Q: What does HISS give for Zr4S7Te [R3m]?
A: The unit-cell volume (hexagonal axes, 36 atoms) is 891.4 Å³ and the volume per atom is 24.76 Å³.